crystal, symmetry, theory, result
C₉H₁₂N₄O, "P2₁, monoclinic", r2SCAN+rVV10, electron m* (∥ b) 2.4 m₀; me* at 12° from [101̄] 8.6 m₀; me* at 3° from [101] 30 m₀
RuP3O9, P21/c, r²SCAN, formation energy from the elements -2.0 eV atom⁻¹
Zr₂SnN, "R3̄m, rhombohedral", r²SCAN, average Bader volume per Zr atom 14.6 Å³; average Bader volume per Sn atom 27.9 Å³; average Bader volume per N atom 12.7 Å³
RbCaUCl₆, "P3̄1c, trigonal", r2SCAN+U, Vzz(Rb) -0.175 ×10²¹ V/m²; EFG asymmetry (Rb) 0.00; magnitude of the Rb quadrupole coupling constant 0.566 MHz; highest pure quadrupole resonance frequency of rubidium 0.283 MHz; Vzz(Ca) 0.193 ×10²¹ V/m²; EFG asymmetry (Ca) 0.00